Calculated properties

Formula; Symmetry; Case; Theory; Remark; r2SCAN energy of H2 fragments coadsorbed on neighboring sites [eV]
Zn15PtTe16; I-42m; (110) surface; r2SCAN meta-GGA; on the Zn3PtTe4 side of (110), next to Pt; -0.51
Cs3InO3(001) slab; Cmce, no. 64; -; r2SCAN meta-GGA; on (001), next to Cs and O; -0.31